{"formula": "CuNi", "sg": "#5", "xc": "DFT-PBEsol", "net magnetic moment [μB/formula unit]": 0.18}
{"formula": "Fe2Ni4MgHgN2", "sg": "I4/mmm", "xc": "DFT-r2SCAN", "remark": "another spin order may be lower", "magnetic moment [μB per formula unit]": 5.54}
{"formula": "CdRuZr₂", "sg": "#225", "xc": "DFT-r2SCAN", "net moment [μB/formula unit]": 0.00}
{"formula": "Ir₃RuO₈", "sg": "#71", "xc": "DFT-r2SCAN", "magnetic moment [μB/formula unit]": 0.52}
{"formula": "L12 FePd₃", "xc": "DFT-PBEsol", "magnetic moment per formula unit [μB]": 4.33}
{"formula": "Na15W4O20", "sg": "P-1", "xc": "r²SCAN+U", "remark": "the magnetic order is undecided", "net magnetic moment per f.u. [μ_B]": 1.00}
{"formula": "InKF₄", "sg": "#36", "xc": "DFT-r2SCAN", "magnetic moment [μB per formula unit]": 0.00}
{"formula": "NbS₂", "sg": "#166", "xc": "r²SCAN+D4", "magnetic moment [μB per formula unit]": 0.00}
{"formula": "Al₂BeTh₂Si", "sg": "#44", "xc": "DFT-r2SCAN", "net magnetic moment per f.u. [μ_B]": 0.00}
{"formula": "IrBaSiO₆", "sg": "#149", "xc": "PBEsol+SOC", "remark": "another spin order may be lower", "magnetic moment [μB/formula unit]": 1.11}
{"formula": "BiCo₄Mn₄Sb₃", "sg": "#215", "xc": "AM05", "remark": "another spin order may be lower", "magnetic moment [μB per formula unit]": 12.00}
{"formula": "SnCd₂O₄", "sg": "#55", "xc": "r²SCANh", "total magnetic moment [μB/formula unit]": 0.00}
{"formula": "Sc3Ni2AgAl3", "sg": "P-62m", "xc": "DFT-r2SCAN", "magnetic moment per formula unit [μB]": 0.00}
{"formula": "Cs3Ni2I7", "sg": "Cm", "xc": "r²SCAN+rVV10", "total spin moment per formula unit [μB]": 0.00}
{"formula": "CdIn2Se4", "sg": "P-42m", "xc": "HSE06+D3", "net magnetic moment [μB per formula unit]": 0.00}
{"formula": "NbVO₄", "sg": "#65", "xc": "DFT-PBE", "remark": "other calculations of this phase find no net moment", "total magnetic moment [μB per formula unit]": 1.89}
{"formula": "Zn₁₈Mg₁₇CaSe₁₈S₁₈", "sg": "#156", "xc": "r²SCANh", "total magnetic moment per formula unit [μB]": 0.00}
{"formula": "Ni₇Mg₂CaB₂", "sg": "#166", "xc": "DFT-r2SCAN", "total magnetic moment [μB per formula unit]": 0.00}
{"formula": "Mn3Al5", "sg": "I-42d", "xc": "DFT-r2SCAN", "net magnetic moment per f.u. [μ_B]": 0.00}
{"formula": "Mo₆Mg₄CuN₁₂", "sg": "#149", "xc": "DFT-PBEsol", "net magnetic moment [μB/formula unit]": 0.00}
{"formula": "SnIn₂LaBa₄O₁₀", "sg": "#123", "xc": "DFT-r2SCAN", "magnetic moment [μB/formula unit]": 0.00}
{"formula": "Ti3AuRh2", "sg": "P4/mmm", "xc": "vdW-DF-cx", "net magnetic moment [μB per formula unit]": 0.68}
{"formula": "La2AlCrS6", "sg": "P21/c", "xc": "DFT-r2SCAN", "total magnetic moment [μB per formula unit]": 3.0}
{"formula": "HBr3", "sg": "P-1", "xc": "r²SCAN+rVV10", "magnetic moment per formula unit [μB]": 0.00}
{"formula": "Tb₂SeS", "sg": "#160", "xc": "DFT-r2SCAN", "remark": "4f moments left out", "total spin moment per formula unit [μB]": 0.00}
{"formula": "V3SiB5", "sg": "Cmcm", "xc": "DFT-PBE", "total magnetic moment [μB/formula unit]": 0.00}
{"formula": "Mn₄Ni₃SrO₁₂", "sg": "#204", "xc": "PBE+U", "remark": "another spin order may be lower", "total magnetic moment [μB/formula unit]": 18.0}
{"formula": "Ga₆Zn₆Mn", "sg": "#12", "xc": "DFT-PBEsol", "remark": "another spin order may be lower", "magnetic moment [μB per formula unit]": 2.19}
{"formula": "austenitic GaMnNi₂", "xc": "r²SCAN0", "total magnetization [μB per formula unit]": 6.0}
{"formula": "NaGeB₆", "sg": "#63", "xc": "DFT-r2SCAN", "net moment [μB/formula unit]": 0.00}
{"formula": "MnTeMoO₆", "sg": "#18", "xc": "DFT-r2SCAN", "remark": "not the ground state", "magnetic moment [μB/formula unit]": 5.00}
{"formula": "Li2UMo2O10", "sg": "P-1", "xc": "DFT-r2SCAN", "net magnetic moment [μB/formula unit]": 0.00}